Simulation summary

When KBeCrO3 (space group P21/m) is calculated with r2SCAN+U, the E_above_hull is 36 meV/atom and the density is 3.42 g cm⁻³.

When C4H10DyN3O12 (space group P-1) is calculated with r2SCAN+rVV10 shifted to the HSE06 gap, the long-wavelength refractive index is 1.61, the ε∞ is 2.60, the index of refraction at 589 nm is 1.63, the Δn (long-wavelength limit) is 0.145, the birefringence Δn at 589 nm is 0.155 and the Abbe number (νd) is 52.

When a vacant Se site in Cd4Se3S (space group Pmn2_1) (site 2a: 0 0.16 0.62) is calculated with r2SCAN+rVV10 with HSE06 band edges (remark: further charges may be stable), the zero-phonon line (ZPL) for electron capture at q = +1 is 1.25 eV, the average phonon energy ⟨ħω⟩ for electron trapping at a defect of charge +1 is 10 meV and the classical ΔEb for nonradiative electron capture at charge +1 is 0.01 eV.

When the scandium titanium phosphide Sc5TiP6 (space group C2/m) is calculated with r2SCAN, the per-atom electron population of the occupied Sc(3d) states is 1.8, the per-atom electron population of the occupied Ti(3d) states is 2.7, the occupied Ti 3d band centre relative to EF is -2.90 eV, the per-atom electron population of the occupied P(3p) states is 4.0 and the occupied P 3p band centre relative to EF is -3.11 eV.

When the barium rhodium palladium antimonide Ba2Rh3PdSb4 (space group P-4m2) is calculated with r2SCAN, the electronic DOS at the Fermi energy is 0.56 per eV per atom.

We ran r2SCAN+U on V3O5B (space group P2_12_12) and found that its magnetic moment per atom is 0.0 μB per atom.

We ran r2SCAN on C49-TiSi2(021) on Si(110) (remark: an idealized interface; this method failed its lab check) and found that its electron Schottky barrier height is 0.41 eV and its p-type SBH is 0.37 eV.

We ran PET-OMat-S (machine-learned potential) on Zn3Fe3RuOs2Ta3 (space group Imm2) and found that its ΔEf is -0.1 eV atom⁻¹.

We ran r2SCAN+rVV10 on monolayer GaSe contacted by Al (100) and found that its work of separation without relaxation is 0.272 J/m², its monolayer–substrate separation is 3.55 Å, its contact work function is 4.43 eV and its change in E_vac after adding the 2D layer is -0.0794 eV.

We ran r2SCAN on substitutional Hf on the Lu site in LuPdSn intermetallic (space group P31m) (1 out of 9) and found that its a-axis lattice constant is 7.471 Å, its length of lattice vector c is 3.844 Å, its ⟨dNN⟩ (dopant site, 11-fold coordination) is 3.049 Å and its volume change per atom is -0.874 %.

When n-type carriers in barium calcium telluride BaCaTe4 (space group P4/nbm) is calculated with HSE06+SOC, the Seebeck coefficient at 300 K and a carrier concentration of 1e+18 cm⁻³ is -602 μV/K, the Seebeck coefficient at 300 K and a carrier concentration of 1e+19 cm⁻³ is -405 μV/K, the Seebeck coefficient at 300 K and a carrier concentration of 1e+20 cm⁻³ is -221 μV/K and the Seebeck coefficient at 300 K and a carrier concentration of 1e+21 cm⁻³ is -91 μV/K.

We ran r2SCAN on Sc3MnRh4 intermetallic (space group R-3m) and found that its local magnetic moment on Mn is 4.07 μB.